First-principles data

HSEsol predicts that Magnéli phase O9V5 has a cell volume (Z = 2) of 276.1 Å³.